MoWTe2Se2 (space group P-6m2) was studied in DFT-HSE06, where its theoretical direct gap Eg^dir equals 1.11 eV.
Zr7C4O2N2 (0001) (space group P-3m1) was studied in DFT-r2SCAN, where its γ_surf equals 0.03 J m⁻².
Within DFT-r2SCAN, PaLiNSe (space group R-3m) is found to have a Vzz(Li) of 0.022 ×10²¹ V/m², an asymmetry parameter of the electric field gradient at Li of 0.00, a Li quadrupolar coupling magnitude of 0.021 MHz, a highest Li NQR frequency of 0.011 MHz, a Vzz(N) of -0.53 ×10²¹ V/m² and an asymmetry parameter of the electric field gradient at N of 0.00.
CsAuMgTe2 (space group Cmme) was studied in DFT-PBEsol, where its theoretical minimum direct energy gap equals 2.128 eV.
Within vdW-DF-C09, Co2NiGe2 (space group P4/mbm) (at 10 GPa) is found to have a density of states N(E) averaged over approximately EF ± 0.2 eV of 0.665 states/eV per atom.
Pd(111) on C-ended WC(0001) (tungsten carbide structure) was studied in r2SCAN+rVV10, where its ideal work of separation equals 4.79 J m⁻², its work of adhesion (capped at twice the metal surface energy) equals 3.78 J m⁻², its contact angle equals 0 deg and its interfacial distance equals 1.57 Å.
Within PET-OMat-S (machine-learned potential), TiSn2S6 (space group C2/m) (remark: doubtful: it includes the strain energy of another functional's geometry) is found to have an E_form of -0.63 eV atom⁻¹.
Within r2SCAN+rVV10, Na2HPO3·5H2O (space group Pmn21) is found to have a bandgap pressure coefficient αP of 178 meV/GPa, a theoretical ∂Eg/∂(ln V) of -5.71 eV, a theoretical aV (lowest direct gap) of -5.50 eV and a hydrostatic bulk modulus of 32.2 GPa.
Within SevenNet-l3i5 (machine-learned potential), Fe2CsSe3 (space group Cmcm) (remark: doubtful: it relaxed to a cell whose proportions differ from the given one's by over 8%) is found to have an average volume per atom of 29.8 Å³ per atom.
CB electrons in barium monosilicide (space group Cmcm) was studied in HSE06 with spin–orbit coupling, where its Seebeck coefficient α for a doping density of 1e+18/cm³ at 300 K equals -3 uV/K, its Seebeck coefficient α for a doping density of 1e+19/cm³ at 300 K equals -3 uV/K, its Seebeck coefficient α for a doping density of 1e+20/cm³ at 300 K equals -4 uV/K and its Seebeck coefficient α for a doping density of 1e+21/cm³ at 300 K equals -9 uV/K.
Within DFT-r2SCAN, RhHf2Sc (space group Immm) is found to have a n(Sc 3d) per atom summed over filled states of 1.7, an occupied Sc 3d band center relative to the Fermi level of -1.89 eV, a n(Hf 5d) per atom summed over filled states of 3.1, an occupied Hf 5d band center relative to the Fermi level of -2.04 eV, a n(Rh 4d) per atom summed over filled states of 8.3 and an occupied Rh 4d band center relative to the Fermi level of -3.25 eV.
Fe2GeO5 (space group P2/m) was studied in DFT-HSE06, where its average volume per atom equals 12.6 Å³ per atom.
Er2OS2 (space group P21/c) was studied in DFT-r2SCAN, where its highest polar longitudinal optical phonon frequency equals 509 cm-1.
Within DFT-r2SCAN, PdNi3Ti2HfAs4 (space group Pm) (remark: without LO-TO splitting) is found to have a highest optical phonon frequency at Γ of 308 cm-1.
Experimentally, SiC (3C, F-43m) has an electronic permittivity of 6.52. Experimentally, SiC (moissanite) has a refractive index of 2.65 (single crystal, synthetic gemstone). Experimentally, SiC (moissanite, P63mc) has a size of the birefringence of 0.043 (synthetic). 33R-silicon carbide (space group R3m) was studied in DFT-PBEsol, where its lowest zone-centre optic mode frequency (negative when imaginary) equals 81.95 cm-1, its one-third of the trace of the high-frequency dielectric tensor equals 7.184, its polarization-averaged long-wavelength refractive index equals 2.680 and its Δn (ne − no) equals 0.050.
Within r2SCAN+U, V2LiO5 (space group Pmn21) is found to have a bulk-to-shear modulus ratio of 2.03, a P-wave velocity VP of 5.56 km s⁻¹, a sound velocity vT (shear mode) of 3.03 km s⁻¹, a Debye velocity of 3.38 km s⁻¹, a Debye temperature θD of 442 K and a minimum phonon thermal conductivity of 1.2 W/(m K).